Calculated properties

Mn2Ga2Si [P-3m1] / DFT (LDA) / conventional cell volume: 66.70 Å³ / number of atoms in the cell: 5
Ga3In [Cmcm] / r²SCAN+rVV10 / unit cell volume: 320.3 Å³ / number of formula units Z: 4 / volume per atom: 20.02 Å³
B19 PtV [Pmma] / DFT-PBEsol / unit cell volume (Z = 2): 55.14 Å³ / volume per atom: 13.79 Å³
antimony telluroiodide [C2/m] / r²SCAN+rVV10 / cell volume (Z = 4): 428.3 Å³ / volume per atom: 35.69 Å³
ZrScAg3Te5 [R3m] / r²SCAN+rVV10 / volume of the conventional unit cell (hexagonal axes, 30 atoms): 801.9 Å³
AlSr2Ge [Amm2] / DFT (r2SCAN) / unit cell volume (8 atoms): 247.2 Å³
NiHfC2 [P4/nmm] / hybrid DFT (HSE06) / conventional cell volume (Z = 2): 79.89 Å³
NiY2SiCl2 [P3m1] / r²SCAN+rVV10 / unit cell volume: 133.6 Å³ / number of formula units Z: 1